First-principles data

Calculations on β′-MoO3 in P21/c (temperature: 900, bands: hse06, carriers: electrons, doping: 19) with phonons at Γ and the response to a field (r2SCAN) yield an effective polar-optical-phonon (POP) energy of 79 meV.